Simulation summary

MoSiP3O11 (R-3c), at a temperature of 300 K by r²SCAN+U → size of cubic forces relative to harmonic forces in per cent for classical thermal motion 13, percentage contribution of four-phonon processes to the scattering of heat-carrying phonons 19, percent of lattice heat conduction due to interband phonon tunneling 13
CuAl2O4 (Cm), at 600 K by r2SCAN meta-GGA → size of cubic forces relative to harmonic forces in per cent for classical thermal motion 20, percentage contribution of four-phonon processes to the scattering of heat-carrying phonons 12